DFT results

crystal  space group  system  theory  remark  result
amorphous La–O (40 at.% La and 60 at.% O)  -  Ce_La defect, average over sites  HSE06  this method failed its lab check; a learned potential made the glass; the carrier often lies away from the defect  acceptor level (0/−1) above E_v 4.12 eV; acceptor level (0/−1) below E_c 0.64 eV
Ag4P2S7  #15  As_S defect, Wyckoff position 4e at (0, -0.0, 0.25)  HSE06  -  donor level (+1/0) above E_v 0.22 eV; donor level (+1/0) below E_c 2.68 eV; acceptor level (0/−1) above E_v 1.07 eV; acceptor level (0/−1) below E_c 1.83 eV